Compound  Symmetry  Theory  Result
tetragonal PtSi  P4/nmm  PET-OMat-S (machine-learned potential)  unit cell volume 59.71 Å³; number of atoms in the cell 4
Ca2MgCoS4  Pmm2  r²SCAN  unit cell volume 163.7 Å³; number of formula units Z 1
monoclinic Cu2HgSnSeS3  Cm  HSE  unit-cell volume 357.7 Å³; number of formula units Z 2
Y3Al3Cr2O12  Ia-3d  r2SCAN+U  unit-cell volume (Z = 8) 1789 Å³
BiSbAs2  R3m  optPBE-vdW  unit cell volume (hexagonal axes, Z = 3) 360.2 Å³
rhombohedral Mg8FeMo15O32  R-3m  r2SCAN+U  unit cell volume (hexagonal axes) 2021 Å³; number of formula units Z 3
Fe2Pt2PdNi2  C2/m  PET-OMat-S (machine-learned potential)  volume of the conventional unit cell 179.0 Å³; number of formula units Z 2; volume per atom 12.79 Å³
orthorhombic TaNb2Au6Al3  Cmmm  SOGGA  conventional cell volume (Z = 2) 389.2 Å³
monoclinic Si7C  Pm  r²SCAN  unit cell volume 138.4 Å³; number of atoms in the cell 8; volume per atom 17.30 Å³
tetragonal Tl2GeS  I-42d  BEEF-vdW  volume of the unit cell 530.8 Å³; number of formula units Z 4; volume per atom 33.18 Å³
Pr4Ga3Ge  Pmm2  r²SCAN  cell volume 213.4 Å³; number of atoms in the cell 8; volume per atom 26.67 Å³
WCo2B4  Immm  GGA-PBEsol  cell volume (14 atoms) 113.0 Å³